DFT results

Formula	Space group	Case	Theory	Remark	Result
Hf3ZrC2N2	C2/m	-	LDA	doubtful: it includes the strain energy of another functional's geometry	formation enthalpy -1.77 eV/atom
Ag2CdSiSe2S2	C2	substitutional P impurity at the Si site (P_{Si}), in the growth that favours it most	r²SCAN with HSE06 band edges	further charges may be stable	defect formation energy E^f for a mid-gap Fermi level 0.65 eV
NbPtAl2	P4/mmm	+0.75% uniaxial strain along [001]	HISS	-	lowest Γ-point phonon frequency excluding acoustic modes (imaginary reported as negative) 97.70 cm-1
CdS	R3m	at 300 K	r²SCAN+rVV10	-	median heat-carrier MFP 100 nm; κ-weighted median phonon speed 1.7 km/s; κ-weighted median phonon relaxation time 51 ps
Li2UTi2Se6	C2/m	-	r2SCAN	-	degree of spin polarization of the current 100 %
Na2BiPuO6	R3	-	r2SCAN	-	energy offset ΔE to the next same-spin valence band 0.25 eV
Pb3GeSn2	P3m1	-	PET-OMat-S (machine-learned potential)	-	lowest Γ-point phonon frequency excluding acoustic modes (imaginary reported as negative) 16.47 cm-1
VSe	P6_3/mmc	-1% uniaxial strain along [0001]	r²SCAN-L	not the ground state	mean density of states in a window of roughly ±0.2 eV centred on E_F 0.351 states/eV per atom; mean Fermi velocity ⟨v_F⟩ 3.338 10⁵ m/s; degree of spin polarisation around E_F -1.61 %; largest atomic spin magnetic moment 2.482 Bohr magnetons
V4AuAlC2	P-6m2	-	r2SCAN	-	shear modulus μ 117 GPa; Young modulus 293 GPa; negative ratio of transverse to axial strain 0.25; D_calc 7.74 g/cm3; bulk modulus (K) 197 GPa; elastic anisotropy index Aᵁ 0.04
GaAl4Sb5	Imm2	at 300 K	r²SCAN+rVV10	-	wavenumber below which modes carry 50% of the heat in a polycrystal with 100 nm grains 70 cm-1; wavenumber below which modes carry 90% of the heat in a polycrystal with 100 nm grains 121 cm-1
SrSnPbTe3	Imm2	on the lattice of CaSnPbTe3	r2SCAN	without LO-TO splitting	maximum zone-center phonon frequency (no LO-TO splitting) 161 cm-1
Cr3Sb(PO4)6	P1	-	r²SCAN+U	-	elastic constant C45 1.9 GPa; elastic constant C46 -5.3 GPa; elastic constant C56 1.4 GPa
Nb3Ni2Pt3	Immm	-	r2SCAN	-	absorption cross section per unit volume of a small sphere in water from 400 to 700 nm 11 μm²/μm³; absorption cross section per unit volume of a small sphere in water from 700 to 1350 nm 3.8 μm²/μm³
Rb4US5	I4	-	r²SCAN+rVV10 shifted to the HSE06 gap	-	theoretical offset of the absorption onset above the band gap 0.32 eV; direct-transition absorption onset at α = 10 × 10⁴ cm⁻¹ 2.58 eV; direct optical absorption coefficient α at λ = 589 nm 0.00 per μm; ideal solar cell efficiency η (thickness L = 0.5 μm, direct absorption) 9.6 %
CuGaSiSe4	I-4	at 300 K	r2SCAN	-	median heat-carrier MFP 120 nm; κ-weighted median phonon speed 2.2 km/s; κ-weighted median phonon relaxation time 49 ps
BeGePAs	Cc	C substituting for P, 1 in 8	r2SCAN	-	ΔE_sub 2.55 eV
RhZn3Ga	P2_13	-	r2SCAN	-	ε″ (interband, 3 eV) 18; ε″ (interband, 5 eV) 9.8
Gd2GeBr2	P-3m1	-	r²SCAN+rVV10	-	sliding energy barrier 1.25 meV/Å^2; interlayer sliding barrier (at the harder gap if there are two) 1.25 meV/Å^2
rutile-type CoF2	-	-	MS2	in its own antiferromagnetic order	magnetization M 0.00 μB/atom
Sc4Ru2GaSn	R-3m	119Sn Mössbauer resonance	r2SCAN	-	Sn Mössbauer isomer shift with respect to CaSnO3 or SnO2 1.74 mm/s; ΔE_Q(Sn) -0.05 mm/s; electric field gradient V_zz at Sn 0.57 ×10²¹ V/m²; η_Q(Sn) 0.00
Ba3BAsS7 (0 1 0) surface	Pnma	a half layer of S termination above a half layer of S and Ba3BAsS3	r²SCAN+rVV10	-	outward relaxation of surface S atoms relative to the slab center -0.09 Å
VCoNi	Imm2	-	PBEsol	-	volume 10.9 Å3/atom
V4AuGa	Cmmm	-	r2SCAN	-	volume 14.6 Å3/atom
BaAlNbO5	C2/c	-	r2SCAN	-	electron band mass 1.90 m₀
Mn3NiRh12	P4/mmm	-	r2SCAN	-	volume 13.6 Å3/atom
PrPO4 (1 0 0) surface	I4_1/amd	-	r2SCAN	4f levels left out	VBM depth below vacuum 7.22 eV
K2NiRh2Se6	C2/m	-	r²SCAN+SOC	-	r2SCAN+SOC band gap 0.55 eV
TeSe	P1	-	AM05	-	isotropic shear modulus μ (Hill approximation) 17.64 GPa; VRH-averaged elastic modulus E 42.63 GPa; polycrystalline Poisson's ratio ν (Hill average) 0.209; polycrystalline longitudinal elastic wave velocity v_l 2.823 km/s; transverse sound velocity v_t of the polycrystalline aggregate 1.712 km/s
La5Sc	Cmmm	-	r2SCAN	-	lanthanum 5d density of states at the Fermi energy per eV per lanthanum atom 0.92; lanthanum 4f density of states at the Fermi energy per eV per lanthanum atom 0.12; scandium 3d density of states at the Fermi energy per eV per scandium atom 1.09
rhombohedral La2CoMnO6	-	-	r²SCAN+U	-	first moment of the normalized lanthanum partial phonon density of states 125 cm-1; first moment of the normalized cobalt partial phonon density of states 239 cm-1; first moment of the normalized manganese partial phonon density of states 348 cm-1; first moment of the normalized oxygen partial phonon density of states 388 cm-1
CeYC2Br2	Cm	-	r²SCAN+rVV10	-	average net Bader charge per Ce atom 1.74 e; average net Bader charge per Y atom 1.93 e; average net Bader charge per C atom -1.12 e; average net Bader charge per Br atom -0.72 e
Li2CoN	Immm	double counting: fixed, bands: r2scan, kelvin: 600	r²SCAN+DMFT at 600 K with a fixed double counting	-	share of the density of states projected onto magnetic ions at the poorer gap edge in dynamical mean-field theory (0 if there is no gap or a wide band sets it) 0.00 %